Computed values

[DFT (LDA)] MoWS4 (space group P-6m2): cell volume V = 102.1 Å³, number of formula units Z = 1, volume per atom = 17.01 Å³
[SG4] BiTaMg (space group P4/nmm): cell volume V (Z = 2) = 132.0 Å³